Simulation summary

DFT (r2SCAN) run on hexagonal BaAl(BO3)F2 (space group P63/m) finished: modulus of elasticity in shear = 44 GPa, tensile modulus = 111 GPa
DFT (r2SCAN) run on Zn2SiO4 (space group I-42m) finished: modulus of elasticity in shear = 36.6 GPa, tensile modulus = 99.2 GPa, Poisson coefficient = 0.35, density = 4.31 g/cm³, K = 113 GPa, universal elastic anisotropy index = 1.3 [experiment: Zn2SiO4 (willemite, R-3): density = 3.9 g/cm³]
r2SCAN+rVV10 run on orthorhombic CaPb3Se4 (space group Cmmm) finished: modulus of elasticity in shear = 30.4 GPa, tensile modulus = 77 GPa
DFT (r2SCAN) run on tetragonal Zr2Ni2Rh4B (space group I4/mmm) finished: modulus of elasticity in shear = 88.1 GPa, tensile modulus = 233 GPa, Poisson coefficient = 0.32, density = 9.79 g/cm³, K = 222 GPa, universal elastic anisotropy index = 0.11